According to r2SCAN + SOC, F2O4PPa in No. 59 has a spin-orbit-induced spin splitting in the valence band of 0.00 meV, a valence-band spin-splitting coefficient α of 0.00 eV Å, a spin-orbit-induced spin splitting in the conduction band of 0.00 meV and a conduction-band spin-splitting coefficient α of 0.00 eV Å.
According to r2SCAN + SOC, barium rhenium nitride (BaReN3) in No. 15 has a spin-orbit-induced spin splitting in the valence band of 0.00 meV, a valence-band spin-splitting coefficient α of 0.00 eV Å, a spin-orbit-induced spin splitting in the conduction band of 0.00 meV and a conduction-band spin-splitting coefficient α of 0.00 eV Å.
At the r2SCAN + SOC level, C8H16N6NiO4 in No. 14 shows a spin-orbit-induced spin splitting in the valence band of 0.00 meV, a valence-band spin-splitting coefficient α of 0.00 eV Å, a spin-orbit-induced spin splitting in the conduction band of 0.00 meV and a conduction-band spin-splitting coefficient α of 0.00 eV Å.
At the r2SCAN + SOC level, strontium tin boride (SrSnB12) in No. 225 shows a spin-orbit-induced spin splitting in the valence band of 0.00 meV, a valence-band spin-splitting coefficient α of 0.00 eV Å, a spin-orbit-induced spin splitting in the conduction band of 0.00 meV and a conduction-band spin-splitting coefficient α of 0.00 eV Å.
According to r2SCAN + SOC, C14H11NO2 in No. 2 has a spin-orbit-induced spin splitting in the valence band of 0.00 meV, a valence-band spin-splitting coefficient α of 0.00 eV Å, a spin-orbit-induced spin splitting in the conduction band of 0.00 meV and a conduction-band spin-splitting coefficient α of 0.00 eV Å.
At the r2SCAN + SOC level, C10H12N2O5S in No. 4 shows a spin-orbit-induced spin splitting in the valence band of 0.00 meV and a spin-orbit-induced spin splitting in the conduction band of 0.00 meV.
According to r2SCAN + SOC, C18H20N4O8 in P-1 has a spin-orbit-induced spin splitting in the valence band of 0.00 meV, a valence-band spin-splitting coefficient α of 0.00 eV Å, a spin-orbit-induced spin splitting in the conduction band of 0.00 meV and a conduction-band spin-splitting coefficient α of 0.00 eV Å.
At the r2SCAN + SOC level, C2H6ClCuSe in No. 14 shows a spin-orbit-induced spin splitting in the valence band of 0.00 meV, a valence-band spin-splitting coefficient α of 0.00 eV Å, a spin-orbit-induced spin splitting in the conduction band of 0.00 meV and a conduction-band spin-splitting coefficient α of 0.00 eV Å.
According to r2SCAN + SOC, lithium beryllium oxide (Li2Be2O3) in No. 15 has a spin-orbit-induced spin splitting in the valence band of 0.00 meV, a valence-band spin-splitting coefficient α of 0.00 eV Å, a spin-orbit-induced spin splitting in the conduction band of 0.00 meV and a conduction-band spin-splitting coefficient α of 0.00 eV Å.
At the r2SCAN + SOC level, barium lanthanum aluminum oxide (Ba6La2Al4O15) in No. 13 shows a spin-orbit-induced spin splitting in the valence band of 0.00 meV, a valence-band spin-splitting coefficient α of 0.00 eV Å, a spin-orbit-induced spin splitting in the conduction band of 0.00 meV and a conduction-band spin-splitting coefficient α of 0.00 eV Å.
According to r2SCAN + SOC, C15H12Ag2N4O6S in No. 2 has a spin-orbit-induced spin splitting in the valence band of 0.00 meV, a valence-band spin-splitting coefficient α of 0.00 eV Å, a spin-orbit-induced spin splitting in the conduction band of 0.00 meV and a conduction-band spin-splitting coefficient α of 0.00 eV Å.
At the r2SCAN + SOC level, GeSe4Sr2 in No. 11 shows a spin-orbit-induced spin splitting in the valence band of 0.00 meV, a valence-band spin-splitting coefficient α of 0.00 eV Å, a spin-orbit-induced spin splitting in the conduction band of 0.00 meV and a conduction-band spin-splitting coefficient α of 0.00 eV Å.
At the r2SCAN + SOC level, Mg4Sb2O in I4/mmm shows a spin-orbit-induced spin splitting in the valence band of 0.00 meV, a valence-band spin-splitting coefficient α of 0.00 eV Å, a spin-orbit-induced spin splitting in the conduction band of 0.00 meV and a conduction-band spin-splitting coefficient α of 0.00 eV Å.
According to r2SCAN + SOC, AgBiO8Se2 in No. 82 has a spin-orbit-induced spin splitting in the valence band of 34 meV and a spin-orbit-induced spin splitting in the conduction band of 750 meV.
At the r2SCAN + SOC level, C28H18N6O10Zn2 in P-1 shows a spin-orbit-induced spin splitting in the valence band of 0.00 meV, a valence-band spin-splitting coefficient α of 0.00 eV Å, a spin-orbit-induced spin splitting in the conduction band of 0.00 meV and a conduction-band spin-splitting coefficient α of 0.00 eV Å.
According to r2SCAN + SOC, LiBiZnO4 in Imma has a spin-orbit-induced spin splitting in the valence band of 0.00 meV, a valence-band spin-splitting coefficient α of 0.00 eV Å, a spin-orbit-induced spin splitting in the conduction band of 0.00 meV and a conduction-band spin-splitting coefficient α of 0.00 eV Å.